DFT results

r2SCAN meta-GGA gives NaLaZr2O6 (Imm2) a volume of the unit cell (Z = 2) of 270.4 Å³.
PBE+D3(BJ) predicts that romarchite (tin(II) oxide) has a volume of the unit cell (4 atoms) of 69.90 Å³.